Compound & Symmetry & Method & Remark & Result \\
\hline
TiOCl & Pmmn, no. 59 & rVV10 & - & net moment 0.00 μB/formula unit \\
RbBaAs & F-43m & r2SCAN+rVV10 & - & magnetic moment 0.00 μB/formula unit \\
Cs2PtI4 & P4/mmm & r2SCAN+rVV10 & - & total spin moment 0.00 μB per formula unit \\
Au$_{2}$Al$_{7}$N$_{7}$ & P3m1, no. 156 & DFT (r2SCAN) & - & magnetic moment 0.00 μB/formula unit \\
Al$_{8}$C$_{5}$S$_{2}$ & R-3m, no. 166 & HSE06+D3 & - & net moment 0.00 μB/formula unit \\
rhombohedral Ag$_{3}$Cl$_{6}$Tm & No. 148 & DFT (r2SCAN) & 4f moments left out & net moment 0.00 μB/formula unit \\
Ba$_{2}$YBiO$_{6}$ & I4/m, no. 87 & DFT (r2SCAN) & - & total spin moment per formula unit 0.00 μB \\
Ta$_{5}$Re & P4/mmm, no. 123 & r2SCAN+rVV10 & - & magnetic moment 0.00 μB per formula unit \\
VNi$_{3}$Al$_{2}$ & P-3m1, no. 164 & DFT (r2SCAN) & - & magnetic moment per formula unit 0.00 μB \\
KCu$_{2}$NbSe$_{4}$ & Ama2, no. 40 & DFT (r2SCAN) & - & total spin moment per formula unit 0.00 μB \\
TaV$_{2}$Al$_{3}$Si$_{3}$ & C2, no. 5 & DFT-PBE & - & magnetic moment 0.00 μB/formula unit \\
Tl$_{2}$BaCa(PO$_{4}$)$_{2}$ & P-3m1, no. 164 & hybrid DFT (HSE06) & - & total magnetic moment per formula unit 0.00 μB \\
FeAs & P6$_{3}$/mmc, no. 194 & DFT-PBEsol & not the ground state & net moment per formula unit 0.84 μB \\
SrVO2 & R-3m & LAK & not the ground state & magnetic moment 3.0 μB per formula unit \\
Mo$_{5}$Si$_{2}$ & C2, no. 5 & DFT (r2SCAN) & - & total spin moment 0.00 μB per formula unit \\
SrYNi$_{4}$ & F-43m, no. 216 & DFT (r2SCAN) & - & magnetic moment per formula unit 0.21 μB \\